First-principles data

r²SCAN+D4 predicts that Hg3SSe2 (space group P3m1, trigonal) has a conventional cell volume (12 atoms) of 336.5 Å³.
LDA gives TiVSn2S8 (space group P-3m1, trigonal) a conventional cell volume of 228.9 Å³ and a number of formula units Z of 1.
rVV10 predicts that GaB3N2As2 (space group Pmm2, orthorhombic) has a conventional cell volume (8 atoms) of 117.5 Å³.
r²SCAN predicts that EuGaAl3 (space group I4mm, tetragonal) has a conventional cell volume (Z = 2) of 204.1 Å³.
r²SCAN+D4 gives monoclinic indium(II) selenide a conventional cell volume (8 atoms) of 217.9 Å³.
r²SCAN predicts that antifluorite dilithium telluride (space group Fm-3m, cubic) has a conventional cell volume of 278.5 Å³, a number of atoms in the cell of 12 and a volume per atom of 23.21 Å³.
r²SCAN gives Li4Zn3 (space group I4/mmm, tetragonal) a conventional cell volume (Z = 2) of 214.6 Å³.
CHGNet 0.3.0 (machine-learned potential) gives CsNdS2 (space group P63/mmc) a conventional cell volume of 254.7 Å³ and a number of atoms in the cell of 8.
HSE06 predicts that Cs2KSbF6 (space group Fm-3m, cubic) has a conventional cell volume (Z = 4) of 876.8 Å³.
PET-OMat-S (machine-learned potential) predicts that 2H-zinc monoselenide has a conventional cell volume of 94.59 Å³ and a number of atoms in the cell of 4.
HSE06 predicts that LTO lanthanum copper oxide has a conventional cell volume of 381.1 Å³ and a number of formula units Z of 4.
HSE03 predicts that Ti4RhAl3 (space group P1) has a conventional cell volume of 126.7 Å³ and a number of formula units Z of 1.
r²SCAN predicts that Ga4Te5Se (space group P1, triclinic) has a conventional cell volume of 311.3 Å³ and a number of formula units Z of 1.
GGA-PBEsol predicts that InAlN2 (space group P-4m2, tetragonal) has a conventional cell volume of 51.08 Å³ and a number of formula units Z of 1.
rev-vdW-DF2 gives PbSn3SeS3 (space group Cm, monoclinic) a conventional cell volume (Z = 4) of 813.6 Å³.
r²SCAN predicts that In2AsP (space group P-4m2, tetragonal) has a conventional cell volume of 108.3 Å³ and a number of formula units Z of 1.
r²SCAN+U+rVV10 predicts that CsNa2WBr8 (space group P-1, triclinic) has a conventional cell volume (12 atoms) of 415.3 Å³ and a volume per atom of 34.61 Å³.
WC gives Cs2ZnCl2Br2 (space group I4/mmm) a conventional cell volume (Z = 2) of 454.8 Å³.
r²SCAN predicts that MgAl10O16 (space group R3m, rhombohedral) has a conventional cell volume (hexagonal axes, Z = 3) of 750.9 Å³.
r²SCAN gives ditantalum pentoxide (space group P6/mmm, hexagonal) a conventional cell volume (7 atoms) of 145.0 Å³.
SevenNet-l3i5 (machine-learned potential) predicts that Ca2Zn2OSe2F2 (space group I4/mmm, tetragonal) has a conventional cell volume (18 atoms) of 301.6 Å³.
SevenNet-l3i5 (machine-learned potential) gives TiWO5 (space group Pmm2, orthorhombic) (remark: doubtful) a conventional cell volume of 173.8 Å³ and a number of formula units Z of 2.
vdW-DF-C09 predicts that SrHfPt2 (space group Amm2, orthorhombic) has a conventional cell volume (Z = 2) of 167.7 Å³ and a volume per atom of 20.97 Å³.
r²SCAN+rVV10 predicts that NpI2F (space group R3m) has a conventional cell volume (hexagonal axes, 12 atoms) of 362.3 Å³ and a volume per atom of 30.19 Å³.
r²SCAN+rVV10 gives Sc2TeSe2 (space group C2) a conventional cell volume (20 atoms) of 512.6 Å³.
r²SCAN+U gives CsPu2O6 (space group P-1) a conventional cell volume (18 atoms) of 349.7 Å³.
rev-vdW-DF2 gives HfSnS4 (space group P-3m1) a conventional cell volume of 135.8 Å³ and a number of atoms in the cell of 6.
HSE06 gives AgAl4 (space group C2/m, monoclinic) a conventional cell volume of 166.1 Å³ and a number of formula units Z of 2.
r²SCAN gives Sr6SiO8 (space group Fm-3m) a conventional cell volume of 981.6 Å³ and a number of formula units Z of 4.
PET-OMAD-S+D3(BJ) (machine-learned potential) predicts that BiAs7S12 (space group Pm, monoclinic) has a conventional cell volume of 393.3 Å³ and a number of atoms in the cell of 20.
r²SCAN+rVV10 predicts that GaAl2MoTe6 (space group P1, triclinic) has a conventional cell volume (80 atoms) of 2364 Å³.
GGA-PBEsol gives NbWAl6 (space group Cmmm, orthorhombic) a conventional cell volume of 732.1 Å³ and a number of formula units Z of 6.